PET-OMat-S+D3(BJ) (machine-learned potential) gives Li$_{3}$SbSe$_{2}$S$_{2}$ (space group Fmm2, No. 42) a cell volume V of 714.5 Å³ and a number of atoms in the cell of 32. r²SCAN predicts that orthorhombic terbium manganite has a cell volume V of 226.8 Å³, a number of formula units Z of 4 and a volume per atom of 11.34 Å³. HISS gives Ca$_{4}$Mg$_{2}$Co$_{3}$Rh (space group C2, No. 5) (remark: doubtful) a cell volume V of 476.8 Å³ and a number of atoms in the cell of 20. r²SCAN predicts that covellite copper(II) sulphide has a cell volume V of 201.2 Å³ and a number of formula units Z of 6. LDA predicts that EuGe2-type calcium disilicide has a cell volume V (3 atoms) of 60.44 Å³. RPBE gives NiAs-type vanadium monophosphide (remark: doubtful: a missing or small moment may come from starting with too little spin, or none) a cell volume V of 55.02 Å³ and a number of formula units Z of 2. r²SCAN predicts that Ti$_{3}$B$_{2}$ (space group C2/m, No. 12) has a cell volume V of 240.4 Å³, a number of atoms in the cell of 20 and a volume per atom of 12.02 Å³. r²SCAN gives Fe$_{2}$Rh$_{2}$Pt$_{5}$ (space group Fmmm, No. 69) a cell volume V (Z = 4) of 520.5 Å³.